First-principles data

With r2SCAN, we obtain for Pt7Bi (space group Fm-3m) a permittivity at 633 nm (ε1) of -4.8 and a permittivity at 633 nm (ε2) of 22.
With r2SCAN, we obtain for YIrZn (space group Cmcm) a formation energy of -0.73 eV per atom.
Calculations on Al20.4Si18.8O46.2N14.6 glass with r2SCAN+rVV10 (remark: a learned potential made the glass) yield a density of 2.847 g/cm³, a Young's modulus of 138.924 GPa, a mean coordination of the cations of 4.184, a mean bond length of 1.750 Å and a formation energy of -2.569 eV/atom.
Calculations on the (010) surface of La5P4Se (space group Immm) (ending in La5P4Se over La5P4Se) with r2SCAN+rVV10 yield an outer atoms move out from slab middle (La) of -0.10 Å, an outer atoms move out from slab middle (P) of -0.04 Å and an outer atoms move out from slab middle (Se) of 0.15 Å.
With r2SCAN with HSE06 band edges, we obtain for interstitial Mo in Bi2Mo3O12 (space group P21/c) (in the growth that favours it most) (remark: further charges may be stable) a formation energy with Fermi level at valence band top (charge +6) of -9.37 eV, a formation energy with Fermi level at valence band top (charge +5) of -7.91 eV, a formation energy with Fermi level at valence band top (charge +4) of -5.58 eV, a formation energy with Fermi level at valence band top (charge +3) of -3.32 eV and a formation energy with Fermi level at valence band top (charge +1) of 2.24 eV.
With r2SCAN, we obtain for Cr2CoIr8 (space group C2/m) a plasma frequency of 3.00 eV, a rms Fermi velocity of 2.54 ×10⁵ m/s, a resistivity times mean free path of 15.2 ×10⁻¹⁶ Ω m², a lowest plasma frequency of 2.34 eV, a highest plasma frequency of 3.42 eV and a resistivity times mean free path along best axis of 11.8 ×10⁻¹⁶ Ω m².
Calculations on Cu2RhF6 (space group Pnnm) with r2SCAN yield a rms displacement along one axis at 298 K (Cu) of 0.107 Å, a rms displacement along one axis at 298 K (Rh) of 0.090 Å and a rms displacement along one axis at 298 K (F) of 0.125 Å.
Calculations on BaAu (space group Pnma) with r2SCAN yield a field gradient Vzz (Ba) of 5.78 ×10²¹ V/m², a field gradient's asymmetry (Ba) of 0.92, a quadrupole coupling size (Ba) of 33.0 MHz and a highest NQR line (Ba) of 18.7 MHz.
With r2SCAN, we obtain for the Cu3Si(001) surface (space group I4/mmm) (top layer 2 Cu, then CuSi and, on the other side, top layer CuSi, then 2 Cu) a mean surface energy of 1.65 J/m² and a mean tensile surface stress averaged over directions of 1.1 N/m.
With r2SCAN+rVV10, we obtain for α-Mg3Bi2 (space group P-3m1) a theoretical least direct gap of 0.45 eV.
Calculations on Nb4SnC2P (space group P-6m2) with r2SCAN yield a permittivity at 633 nm (ε1) of 1.5 and a permittivity at 633 nm (ε2) of 18.
Calculations on AuAsSe (space group P21/m) (at 1.5 GPa) with r2SCAN yield a volume of 20.3 Å³ per atom.
Calculations on CaY2Si2S8 (space group Cc) with r2SCAN yield an energy above hull of 4 meV/atom, a cohesive energy of 5.00 eV/atom and a density of 3.02 g/cm³.
Calculations on Zr6C (space group P-31m) with HSE06 yield an elastic constant C33 of 201.9 GPa, an elastic constant C44 of 60.91 GPa, a Poisson's ratio (Hill average) of 0.248, a longitudinal speed of sound in a polycrystal of 5.558 km/s, a transverse speed of sound in a polycrystal of 3.215 km/s and an elastic Debye temperature of 383.9 K.
Calculations on Zr on the Y site (Zr_Y) in zircon-type YAsO4 (space group I41/amd) (in the growth that favours it most) with r2SCAN with HSE06 band edges yield a formation energy with Fermi level at valence band top (charge +1) of -2.97 eV and a formation energy with Fermi level at valence band top (charge -1) of 6.34 eV.
Calculations on YbCuSi (space group P63/mmc) with r2SCAN yield a log moment slope with log volume of -1.96 and a hydrostatic bulk modulus of 71.3 GPa.
Calculations on CaCAs2 (space group R-3m) with LDA yield a lowest optical phonon at the zone centre (negative if imaginary) of 96.27 cm⁻¹.
Calculations on TiW3 (space group Immm) with Eliashberg theory (on r2SCAN's linear response, with PBEsol's spin-orbit correction) yield a Sommerfeld coefficient γ in r2SCAN, with any correction for spin-orbit coupling of 10.13 mJ/(mol K²), a superconducting temperature by anisotropic Eliashberg theory in r2SCAN, with any correction for spin-orbit coupling of 0.3 K, an electron-phonon coupling λ in r2SCAN, with any correction for spin-orbit coupling of 0.38, a superconducting temperature by isotropic Eliashberg theory in r2SCAN, with any correction for spin-orbit coupling of 0.2 K, a London penetration depth without defects in r2SCAN, with any correction for spin-orbit coupling of 44 nm and a coherence length without defects in r2SCAN, with any correction for spin-orbit coupling of 2272 nm.
With HSE06, we obtain for a vacant S site (Va_S) in ordered Mg0.5Zn0.5S (space group P-4m2) (remark: further charges may be stable) a transition level above valence band (+2/0) of 2.03 eV, a transition level below conduction band (+2/0) of 1.78 eV, a transition level above valence band (0/-1) of 3.57 eV and a transition level below conduction band (0/-1) of 0.24 eV.
With r2SCAN, we obtain for Sr2GaVO6 (space group Fm-3m) a nearest neighbours (V–O) of 1.88 Å, a nearest neighbours (Ga–O) of 1.97 Å and a nearest neighbours (Sr–O) of 2.72 Å.
With r2SCAN, we obtain for KRhCdH6 (space group P312) a field gradient Vzz (K) of -1.71 ×10²¹ V/m², a field gradient's asymmetry (K) of 0.00, a quadrupole coupling size (K) of 2.50 MHz, a highest NQR line (K) of 1.25 MHz, a field gradient Vzz (Rh) of 0.067 ×10²¹ V/m² and a field gradient's asymmetry (Rh) of 0.00.
With r2SCAN+U, we obtain for Fe3(BO3)F3 (space group P63/m) (at 300 K) a frequency below which heat is carried (50%) of 63 cm-1 and a frequency below which heat is carried (90%) of 173 cm-1.
With r2SCAN, we obtain for Pd8AsP2 (space group Cm) a volume of 15.0 Å³ per atom.
Calculations on ordered Li0.5Na0.5BiTe2 (space group Imma) (Imma order with 62% unlike pairs) with HSE06 yield a theoretical band gap of 0.00 eV.
With r2SCAN, we obtain for LiCuCdF6 (space group P-31c) a mean electron effective mass of 36.00 electron masses.
Calculations on Fr2B12H12 (space group Fm-3) with r2SCAN shifted to the HSE06 gap yield a refractive index at long wavelengths of 1.66, an electronic permittivity of 2.77, a refractive index at 589 nm of 1.69, a Abbe number of 42, an onset of direct absorption at 1 per μm of 6.88 eV and a theoretical onset above band gap of 0.65 eV.
With r2SCAN, we obtain for Hf4SnC2Bi (space group P-6m2) an interband ε2 (0.5 eV) of 40, an interband ε2 (0.75 eV) of 37, an interband ε2 (1 eV) of 32, an interband ε2 (1.25 eV) of 24, an interband ε2 (1.5 eV) of 16 and an interband ε2 (2 eV) of 14.
With r2SCAN, we obtain for SnBiTe3 (space group P21/m) a density of 6.633 g/cm³, a mean distance to the nearest neighbour of 3.038 Å, a lattice constant a of 7.457 Å, a lattice constant b of 4.307 Å, a lattice constant c of 11.28 Å and a β of the conventional cell of 100.8 °.
Calculations on the (311) surface of C54 NbSi2 (space group Fddd) with r2SCAN yield a work function of 4.41 eV. Experimentally, NbSi2 (P6222) has a work function of 4.19 eV (298 K).
With r2SCAN, we obtain for Mg2TaN3 (space group C2/c) (at 600 K) a cubic forces at classical thermal displacements percent of harmonic of 19, a four phonon percent of heat carrying phonons scattering of 7 and a tunnelling percent of conductivity of 6.
With r2SCAN, we obtain for Mn2Ni9Bi (space group P4/mmm) a plasma frequency of 4.28 eV, a rms Fermi velocity of 4.02 ×10⁵ m/s, a resistivity times mean free path of 14.0 ×10⁻¹⁶ Ω m², a lowest plasma frequency of 4.05 eV, a highest plasma frequency of 4.39 eV and a resistivity times mean free path along best axis of 12.7 ×10⁻¹⁶ Ω m².
With r2SCAN, we obtain for Ni5SnP (space group P4/mmm) a plasma frequency of 3.98 eV, a rms Fermi velocity of 3.36 ×10⁵ m/s, a resistivity times mean free path of 12.1 ×10⁻¹⁶ Ω m², a lowest plasma frequency of 3.79 eV, a highest plasma frequency of 4.32 eV and a resistivity times mean free path along best axis of 11.6 ×10⁻¹⁶ Ω m².